## cubic rhodium triantimonide (Im-3, #204)
DFT-r2SCAN results
cell volume V: 807.4 Å³
number of atoms in the cell: 32

## VSe2 (P-3m1)
r2SCAN+D3(BJ) results
remark: not the ground state; doubtful
cell volume: 59.21 Å³
number of formula units Z: 1
volume per atom: 19.74 Å³

## monoclinic Ba<sub>8</sub>NiPd<sub>2</sub> (C2/m, #12)
r2SCAN+rVV10 results
unit cell volume (Z = 2): 1035 Å³
volume per atom: 47.06 Å³

## hexagonal Pd<sub>2</sub>Au<sub>3</sub>In<sub>3</sub> (P-62m, #189)
PET-OMat-S (machine-learned potential) results
unit-cell volume: 152.5 Å³
number of formula units Z: 1
volume per atom: 19.06 Å³

## body-centered cubic aluminium
DFT-PBE results
unit cell volume: 33.68 Å³
number of atoms in the cell: 2

## C40 tantalum disilicide
DFT-HSE06 results
volume of the conventional unit cell: 129.2 Å³
number of formula units Z: 3
volume per atom: 14.35 Å³

## orthorhombic TiZr<sub>2</sub>NbSi<sub>4</sub> (Pmm2, #25)
MACE-MPA-0 (machine-learned potential) results
unit-cell volume (8 atoms): 133.5 Å³

## trigonal SrRhO<sub>6</sub>Cl (P312, #149)
DFT-r2SCAN results
remark: doubtful: two programs disagree under PBEsol
unit cell volume: 113.9 Å³
number of atoms in the cell: 9
volume per atom: 12.65 Å³

## tetragonal CuAu<sub>2</sub>O<sub>4</sub> (I4<sub>1</sub>/a, #88)
DFT-HSE06 results
conventional cell volume: 436.2 Å³
number of atoms in the cell: 28

## monoclinic InAgP<sub>2</sub>O<sub>6</sub> (C2, #5)
MACE-MPA-0+D3(BJ) (machine-learned potential) results
unit cell volume (20 atoms): 277.3 Å³

## In2Ga4AsP3Sb2 (C2)
DFT-r2SCAN results
cell volume V: 603.6 Å³
number of formula units Z: 2

## rhombohedral dizirconium carbide (R-3m, #166)
PET-OMAD-S (machine-learned potential) results
unit-cell volume (hexagonal axes): 152.2 Å³
number of formula units Z: 3
volume per atom: 16.91 Å³

## ScInAl2O6 (P-3m1)
SevenNet-l3i5 (machine-learned potential) results
conventional cell volume (10 atoms): 109.1 Å³

## Zn2Cd2STe3 (C2)
AM05 results
volume of the unit cell: 458.8 Å³
number of atoms in the cell: 16
volume per atom: 28.67 Å³

## trigonal Sb<sub>2</sub>AlP<sub>2</sub>As (P-3m1, #164)
PET-OMAD-S (machine-learned potential) results
volume of the conventional unit cell: 122.2 Å³
number of formula units Z: 1

## orthorhombic Ge<sub>13</sub>C (Imm2, #44)
DFT-r2SCAN results
volume of the conventional unit cell (28 atoms): 590.2 Å³